Compound & Symmetry & Functional & Result \\
\hline
K$_{2}$NaUCl$_{6}$ & P2$_{1}$/c & r2SCAN+U & DOS effective mass m$_{d}$* of the conduction band 14 m0; effective conduction band density of states (300 K) 1.3e+21 per cm³; splitting between the lowest CB and the next like-spin CB 0.00 eV; energy distance to the bottom of the conduction band of opposite spin 0.25 eV; density of states effective mass of holes 33 m0; effective density of states in the valence band at 300 K 4.7e+21 per cm³ \\
Pb2CoPoO6 & P-1 & r2SCAN+U & DOS effective mass m$_{d}$* of the conduction band 1.9 m0; effective conduction band density of states (300 K) 6.8e+19 per cm³; splitting between the lowest CB and the next like-spin CB 0.83 eV; effective hole mass 2.1 m0; density of states effective mass of holes 3.7 m0; effective density of states in the valence band at 300 K 1.8e+20 per cm³ \\
Na$_{2}$AcIO$_{6}$ & P2$_{1}$/c & DFT (r2SCAN) & DOS effective mass m$_{d}$* of the conduction band 0.61 m0; effective conduction band density of states (300 K) 1.2e+19 per cm³; ΔE to next CB 0.00 eV; effective hole mass 3.3 m0; density of states effective mass of holes 7.1 m0; effective density of states in the valence band at 300 K 4.8e+20 per cm³ \\
K$_{3}$TaO$_{4}$ & I$\bar{4}$2m & DFT (r2SCAN) & DOS effective mass m$_{d}$* of the conduction band 0.60 m0; effective conduction band density of states (300 K) 1.2e+19 per cm³; ΔE to next CB 2.28 eV; effective hole mass 11 m0; density of states effective mass of holes 12 m0; effective density of states in the valence band at 300 K 1e+21 per cm³ \\
CsInSnCl$_{6}$ & P312 & r2SCAN+rVV10 & DOS effective mass m$_{d}$* of the conduction band 1.3 m0; effective conduction band density of states (300 K) 3.7e+19 per cm³; ΔE to next CB 0.77 eV; effective hole mass 23 m0; density of states effective mass of holes 18 m0; effective density of states in the valence band at 300 K 2e+21 per cm³ \\
BTe & R$\bar{3}$m & r2SCAN+rVV10 & DOS effective mass m$_{d}$* of the conduction band 0.83 m0; effective conduction band density of states (300 K) 1.9e+19 per cm³; ΔE to next CB 0.22 eV; effective hole mass 0.54 m0; density of states effective mass of holes 0.76 m0; effective density of states in the valence band at 300 K 1.7e+19 per cm³ \\
Cs3CaCd2F9 & P-3m1 & DFT (r2SCAN) & DOS effective mass m$_{d}$* of the conduction band 0.52 m0; effective conduction band density of states (300 K) 9.5e+18 per cm³; ΔE to next CB 2.32 eV; effective hole mass 2.8 m0; density of states effective mass of holes 11 m0; effective density of states in the valence band at 300 K 9.6e+20 per cm³ \\
K2Ge3Cl8 & C2/m & r2SCAN+rVV10 & DOS effective mass m$_{d}$* of the conduction band 0.81 m0; effective conduction band density of states (300 K) 1.8e+19 per cm³; ΔE to next CB 0.82 eV; effective hole mass 4.8 m0; density of states effective mass of holes 8.8 m0; effective density of states in the valence band at 300 K 6.5e+20 per cm³ \\
NH4CrF4 & P42/mbc & r2SCAN+U+rVV10 & DOS effective mass m$_{d}$* of the conduction band 3.2 m0; effective conduction band density of states (300 K) 1.4e+20 per cm³; splitting between the lowest CB and the next like-spin CB 0.00 eV; density of states effective mass of holes 49 m0; effective density of states in the valence band at 300 K 8.6e+21 per cm³; splitting between the top valence band and the next same-spin band 0.00 eV \\
LiYUSe$_{4}$ & Imma & r2SCAN+rVV10 & DOS effective mass m$_{d}$* of the conduction band 6.0 m0; effective conduction band density of states (300 K) 3.7e+20 per cm³; splitting between the lowest CB and the next like-spin CB 0.00 eV; effective hole mass 2.2 m0; density of states effective mass of holes 3.0 m0; effective density of states in the valence band at 300 K 1.3e+20 per cm³ \\
Fr$_{2}$NiF$_{5}$ & P4/mmm & r2SCAN+U & DOS effective mass m$_{d}$* of the conduction band 11 m0; effective conduction band density of states (300 K) 9.3e+20 per cm³; splitting between the lowest CB and the next like-spin CB 1.47 eV; effective hole mass 1.8 m0; density of states effective mass of holes 5.9 m0; effective density of states in the valence band at 300 K 3.6e+20 per cm³ \\
MgCo$_{3}$MnO$_{8}$ & C2 & r2SCAN+U & DOS effective mass m$_{d}$* of the conduction band 2.1 m0; effective conduction band density of states (300 K) 7.6e+19 per cm³; splitting between the lowest CB and the next like-spin CB 0.14 eV; effective hole mass 4.3 m0; density of states effective mass of holes 4.1 m0; effective density of states in the valence band at 300 K 2.1e+20 per cm³ \\
Cs$_{2}$InAs & Amm2 & r2SCAN+rVV10 & DOS effective mass m$_{d}$* of the conduction band 2.4 m0; effective conduction band density of states (300 K) 9.4e+19 per cm³; ΔE to next CB 0.99 eV; effective hole mass 1.9 m0; density of states effective mass of holes 3.1 m0; effective density of states in the valence band at 300 K 1.4e+20 per cm³ \\
RbPbCuS$_{2}$ & P2/c & r2SCAN+rVV10 & DOS effective mass m$_{d}$* of the conduction band 0.53 m0; effective conduction band density of states (300 K) 9.7e+18 per cm³; ΔE to next CB 0.70 eV; effective hole mass 1.0 m0; density of states effective mass of holes 1.7 m0; effective density of states in the valence band at 300 K 5.3e+19 per cm³ \\
La$_{3}$BiO$_{7}$ & Cmcm & DFT (r2SCAN) & DOS effective mass m$_{d}$* of the conduction band 0.76 m0; effective conduction band density of states (300 K) 1.7e+19 per cm³; ΔE to next CB 1.16 eV; effective hole mass 2.2 m0; density of states effective mass of holes 2.6 m0; effective density of states in the valence band at 300 K 1e+20 per cm³ \\
RbBiOsO6 & P312 & DFT (r2SCAN) & DOS effective mass m$_{d}$* of the conduction band 10 m0; effective conduction band density of states (300 K) 8.5e+20 per cm³; ΔE to next CB 0.00 eV; effective hole mass 1.3 m0; density of states effective mass of holes 4.0 m0; effective density of states in the valence band at 300 K 2e+20 per cm³ \\
β-PrZnPO & - & DFT (r2SCAN) & DOS effective mass m$_{d}$* of the conduction band 2.4 m0; effective conduction band density of states (300 K) 9.5e+19 per cm³; ΔE to next CB 0.35 eV; effective hole mass 0.50 m0; density of states effective mass of holes 1.3 m0; effective density of states in the valence band at 300 K 3.8e+19 per cm³ \\
BaMn(PO$_{4}$)$_{2}$ & P$\bar{3}$ & r2SCAN+U & DOS effective mass m$_{d}$* of the conduction band 23 m0; effective conduction band density of states (300 K) 2.8e+21 per cm³; splitting between the lowest CB and the next like-spin CB 0.00 eV; energy distance to the bottom of the conduction band of opposite spin 0.72 eV; effective hole mass 3.9 m0; density of states effective mass of holes 5.1 m0 \\
TlTiF$_{4}$ & C2/c & r2SCAN+U & DOS effective mass m$_{d}$* of the conduction band 9.9 m0; effective conduction band density of states (300 K) 7.8e+20 per cm³; splitting between the lowest CB and the next like-spin CB 0.00 eV; effective hole mass 25 m0; density of states effective mass of holes 18 m0; effective density of states in the valence band at 300 K 1.9e+21 per cm³ \\
K$_{3}$BiPu$_{2}$Se$_{6}$ & C2/m & r2SCAN+rVV10 & DOS effective mass m$_{d}$* of the conduction band 17 m0; effective conduction band density of states (300 K) 1.8e+21 per cm³; splitting between the lowest CB and the next like-spin CB 0.00 eV; density of states effective mass of holes 20 m0; effective density of states in the valence band at 300 K 2.2e+21 per cm³; splitting between the top valence band and the next same-spin band 0.00 eV \\
SnGeO$_{3}$ & R$\bar{3}$ & r2SCAN+rVV10 & DOS effective mass m$_{d}$* of the conduction band 3.6 m0; effective conduction band density of states (300 K) 1.7e+20 per cm³; ΔE to next CB 1.14 eV; effective hole mass 0.52 m0; density of states effective mass of holes 0.53 m0; effective density of states in the valence band at 300 K 9.6e+18 per cm³ \\
CsBr$_{2}$F & P4/mmm & r2SCAN+rVV10 & DOS effective mass m$_{d}$* of the conduction band 1.0 m0; effective conduction band density of states (300 K) 2.5e+19 per cm³; ΔE to next CB 3.42 eV; effective hole mass 2.0 m0; density of states effective mass of holes 4.6 m0; effective density of states in the valence band at 300 K 2.5e+20 per cm³ \\
Ag$_{2}$PtBr$_{6}$ & R$\bar{3}$ & r2SCAN+rVV10 & DOS effective mass m$_{d}$* of the conduction band 5.0 m0; effective conduction band density of states (300 K) 2.8e+20 per cm³; ΔE to next CB 0.18 eV; effective hole mass 2.7 m0; density of states effective mass of holes 8.0 m0; effective density of states in the valence band at 300 K 5.6e+20 per cm³ \\
Rb$_{3}$Ho(AsO$_{4}$)$_{2}$ & P$\bar{3}$m1 & DFT (r2SCAN) & DOS effective mass m$_{d}$* of the conduction band 0.44 m0; effective conduction band density of states (300 K) 7.3e+18 per cm³; ΔE to next CB 1.46 eV; effective hole mass 7.2 m0; density of states effective mass of holes 8.4 m0; effective density of states in the valence band at 300 K 6.1e+20 per cm³ \\